Computed values

- NiPt(CN)6 (space group Fm-3m): DFT (r2SCAN) energy above hull 349 meV/atom, cohesive energy 5.73 eV/atom, density 2.42 g/cm³, formation energy with spin-orbit coupling 0.320 eV/atom
- Rh₃Pd₂ (space group R3̄m, no. 166): DFT (r2SCAN) bulk modulus 237 GPa
- AuSi₄As₂ (space group C2/m, no. 12): PET-OMat-S (machine-learned potential) formation energy 0.16 eV per atom
- Ti₂ReB₂ (space group P4/mbm, no. 127): DFT (r2SCAN) quadrupole coupling size (Re) 869 MHz, highest NQR line (Re) 261 MHz, field gradient Vzz (B) 0.41 ×10²¹ V/m², field gradient's asymmetry (B) 0.17, quadrupole coupling size (B) 0.405 MHz, highest NQR line (B) 0.204 MHz
- SrY₃Mg₄ (space group P4/mmm, no. 123), with the lattice vectors of SrCa₃Mg₄: DFT (PBEsol) density of states within about 0.2 eV of the Fermi level 1.239 states/eV per atom, shear modulus (Hill average) 16.02 GPa, Young's modulus (Hill average) 39.55 GPa, elastic constant C11 56.84 GPa, elastic constant C12 -2.48 GPa, elastic constant C13 19.93 GPa
- TaTiMo2 (space group C2/m), on the lattice of TaWMo2: DFT (r2SCAN) phonon-limited resistivity at 300 K 17.2 μΩ cm
- rubidium iodate (space group R3m, no. 160): DFT (r2SCAN) (remark: signs depend on the cell's orientation) piezoelectric strain coefficient (d15) -37.1 pC/N, piezoelectric strain coefficient (d22) 5.8 pC/N, piezoelectric strain coefficient (d31) -1.1 pC/N, piezoelectric strain coefficient (d33) -24.3 pC/N
- CaGeIrO₅ (space group C2/c, no. 15): DFT (r2SCAN) largest spin moment within a sphere 0.20 μB, mean spin splitting in the top 1 eV of filled states 0.033 eV, mean spin splitting in the bottom 1 eV of empty states 0.016 eV, best other order less best altermagnet -0.2 meV per magnetic atom
- NbSe₂Cl₂ (space group P1̄, no. 2), Ge on the Se site (Ge_Se): the study of a defect (r2SCAN+rVV10, against HSE06's band edges) defect's formation energy in mid-gap, under the growth that favours it 1.96 eV
- FeAuBr₄ (space group P4̄2c, no. 112): hybrid DFT (HSE06) calculated least direct gap 2.12 eV, calculated band gap with spin-orbit coupling 1.81 eV
- NbIrSe₄ (space group Cm, no. 8): r2SCAN+rVV10 elastic constant (C11) 40.2 GPa, elastic constant (C12) 22.7 GPa, elastic constant (C13) 28.6 GPa, elastic constant (C22) 158 GPa, elastic constant (C23) 38.8 GPa, elastic constant (C33) 137 GPa
- YCuAgSi2 (space group I-4m2): DFT (r2SCAN) volume 17.0 Å³ per atom
- SmPdSb (space group P63/mmc): DFT (r2SCAN) bulk modulus 93 GPa
- Ba₂Pd₃Al₉ (space group C2/c, no. 15): DFT (r2SCAN) field gradient Vzz (Ba) 2.40 ×10²¹ V/m², field gradient's asymmetry (Ba) 0.26, quadrupole coupling size (Ba) 13.7 MHz, highest NQR line (Ba) 6.93 MHz
- Ca₂MgAsP (space group Cmc2₁, no. 36): DFT (r2SCAN) energy above hull 11 meV/atom, cohesive energy 3.68 eV/atom, density 2.88 g/cm³
- GaTiSbO6 (space group P42nm): DFT (r2SCAN) mean Bader charge (Ga) 2.06 e, mean Bader charge (Ti) 2.41 e, mean Bader charge (Sb) 3.11 e, mean Bader charge (O) -1.26 e
- ZrPdIn₅ (space group P4/mmm, no. 123): DFT (r2SCAN) wavelength (dip in reflectance) 600 nm, reflectance (dip in reflectance) 55 %
- KDyS2 (space group R-3m), interstitial H, in the growth that favours it most: r2SCAN+rVV10 with HSE06 band edges formation energy with Fermi level at valence band top (charge +1) 0.13 eV, formation energy with Fermi level at valence band top (charge -1) 4.27 eV
- Sn₂VF₆ (space group C2/c, no. 15): r2SCAN+U electron density of states mass 1.9 m_e, effective density of conduction states at 300 K 6.5e+19 per cm³, distance to the next conduction band of its spin 0.02 eV, hole density of states mass 33 m_e, effective density of valence states at 300 K 4.7e+21 per cm³, distance to the next valence band of its spin 0.01 eV
- BaInF₅ (space group P2₁2₁2₁, no. 19): DFT (r2SCAN) energy above hull 36 meV/atom, cohesive energy 4.68 eV/atom, density 5.79 g/cm³
- K₂NaTa₃O₉ (space group P3̄m1, no. 164), under biaxial strain of -2.4% in the (0001) plane, other dimensions fixed: hybrid DFT (HSE06) mean distance to the nearest neighbour 2.112 Å, shortest distance from Ta to its first shell of neighbours 1.951 Å, longest distance from Ta to its first shell of neighbours 1.956 Å
- Tl₂AlF₅(100) surface (space group Cmcm, no. 63), terminated by half a plane of Tl, with F beneath, from the bulk band edges: DFT (r2SCAN) surface ionization energy 6.28 eV
- NaSr₃Sb₂H(100) surface (space group Immm, no. 71), d_slab = 11.8 Å: HISS+SOC work function 3.29 eV
- cubic indium oxide, Zr on the In site complexed with the F interstitial (Zr_In–Fᵢ): hybrid DFT (HSE06) transition level above valence band (+1/0) 0.69 eV, transition level below conduction band (+1/0) 1.91 eV